DFT results

Q: What does r2SCAN give for Ta15C13 [C2/m]?
A: The conventional cell volume is 660.2 Å³, the number of formula units Z is 2 and the volume per atom is 11.79 Å³.

Task: estimate the r2SCAN result for Bi₂(SO₄)(TeO₃)₂ [C2/c, monoclinic].
Answer: conventional cell volume 895.8 Å³ and number of atoms in the cell 60

Q: What does PBE give for petříčekite (copper diselenide)?
A: The conventional cell volume (Z = 2) is 120.2 Å³ and the volume per atom is 20.03 Å³.

Q: What does r2SCAN give for La₂NiSn₄ [Amm2, orthorhombic]?
A: The conventional cell volume (14 atoms) is 369.3 Å³ and the volume per atom is 26.38 Å³.